First-principles data

1. monoclinic Ca$_2$PdGa$_2$ intermetallic (C2/m): DFT (r2SCAN) energy above hull 37 meV/atom, cohesive energy 3.45 eV/atom, states at Fermi level 0.56 per eV per atom, unenhanced Sommerfeld coefficient 6.55 mJ/(mol K²), density 4.78 g/cm³
2. köttigite (Zn$_3$(AsO$_4$)$_2$·8H$_2$O): r2SCAN+rVV10 vibrational entropy (50 K) 30 J/(mol K), vibrational entropy (100 K) 118 J/(mol K), vibrational entropy (200 K) 314 J/(mol K), vibrational entropy (298 K) 488 J/(mol K), vibrational entropy (600 K) 895 J/(mol K), vibrational entropy (1000 K) 1258 J/(mol K)
3. triclinic indium selenide (InSe$_3$) (P1): r2SCAN+rVV10 isochoric heat capacity (50 K) 44.0 J/(mol K), isochoric heat capacity (100 K) 72.8 J/(mol K), isochoric heat capacity (200 K) 91.2 J/(mol K), isochoric heat capacity (298 K) 95.6 J/(mol K), isochoric heat capacity (600 K) 98.8 J/(mol K), isochoric heat capacity (1000 K) 99.2 J/(mol K)
4. tetragonal CoAl$_4$ intermetallic (I4/mmm), applied [110]–[001] shear of +3.38%: PBEsol+DMFT electronic heat capacity coefficient γ 5.910 mJ/(mol K²)